Calculated properties

Al9Si2O16(BO3) in Pmn21
functional: r2SCAN0
calculated band-gap energy: 8.13 eV

HfV2C2N in P3m1, no. 156
functional: HSE06
calculated band-gap energy: 0.00 eV

ordered Mg0.6Hg0.4Se0.2Te0.8 in R3m, no. 160, (0001)-plane biaxial strain: -1%
functional: HSE06
calculated band-gap energy: 1.20 eV

K3PmDy2O6 in C2/m, no. 12
functional: HSE06
remark: 4f levels left out
calculated band-gap energy: 5.39 eV

Zn2Hg4STe5 in P3m1, no. 156
functional: PBE0
calculated band-gap energy: 0.54 eV

ScAlN2 in P-4m2, -2% biaxial strain in the (001) plane
functional: PBEsol
calculated band-gap energy: 2.11 eV

LaNiPdAs2 in I-4m2, no. 119, (110)-plane biaxial strain: +0.5%
functional: r2SCAN
calculated band-gap energy: 0.00 eV

Na3Pu3VS8 in R-3m
functional: HSE06
calculated band-gap energy: 0.00 eV